First-principles data

YSnF7 (P21/c), Mg on Y's site | r2SCAN with HSE06 band edges (remark: further charges may be stable) | full width at half maximum of the emission band at 300 K for electron capture at charge 0: 0.91 eV
CsErVBr<sub>6</sub> (P312, #149) | HSE06 (remark: 4f moments left out) | magnitude of the largest V magnetic moment within atomic spheres: 2.60 μB